Simulation summary

CaNiGe (space group C2/m) by DFT-r2SCAN => ε<sub>2</sub> at 3 eV excluding the intraband (Drude) term 8.0, ε<sub>2</sub> at 5 eV excluding the intraband (Drude) term 5.8
Pd3Cu2Ag3 (space group Immm) by DFT-r2SCAN => C<sub>abs</sub>/V of a small sphere in water (400–700 nm) 22 μm²/μm³, C<sub>abs</sub>/V of a small sphere in water (700–1350 nm) 5.1 μm²/μm³
amorphous P<sub>0.8</sub>Y<sub>0.2</sub>O<sub>2.3</sub> gate dielectric on 3C-SiC by dielectric-dependent PBE0 (remark: a learned potential made the glass; this method failed its lab check) => calculated E<sub>g</sub> of the dielectric 9.274 eV
LaCuSi (space group I4<sub>1</sub>md) by DFT-r2SCAN => La 5d partial density of states at the Fermi level per eV per La atom 1.08, La 4f partial density of states at the Fermi level per eV per La atom 0.083, Cu 3d partial density of states at the Fermi level per eV per Cu atom 0.13, Si 3p partial density of states at the Fermi level per eV per Si atom 0.42
Ba<sub>3</sub>GeSe<sub>4</sub> (space group Pmn2<sub>1</sub>) by r2SCAN+rVV10 => mean Bader basin volume V<sub>Bader</sub> of Ba 28.4 Å³, mean Bader basin volume V<sub>Bader</sub> of Ge 25.9 Å³, mean Bader basin volume V<sub>Bader</sub> of Se 40.6 Å³
MgZn<sub>5</sub>Se<sub>6</sub> (space group R32) by MACE-MPA-0 (machine-learned potential) (remark: without LO-TO splitting) => top zone-centre optical mode 266 cm^-1
NiRh<sub>4</sub>Zn<sub>2</sub>Sn (space group P4/mmm) by DFT-r2SCAN => mean Bader charge on nickel atoms 0.30 e, mean Bader charge on rhodium atoms -0.52 e, mean Bader charge on zinc atoms 0.48 e, mean Bader charge on tin atoms 0.82 e
Ag3PSe4 (space group I-42m) by r2SCAN+D4 => formation enthalpy -0.12 eV/atom